First-principles data

compound, space group, method, result
monoclinic AlGa4Zn, "C2/c, No. 15", DFT-r2SCAN, interband ε2 (3 eV) 7.9; interband ε2 (5 eV) 1.7
K2NaOCl, Amm2, DFT-HSE06, theoretical band gap 2.7 eV
InPSSe3, P1, PET-OMAD-S+D3(BJ) (machine-learned potential), volume 24 Å³ per atom
tetragonal Ga4Ir3Sr, "P4/mmm, No. 123", DFT-r2SCAN, states at Fermi level with spin-orbit coupling 0.46 per eV per atom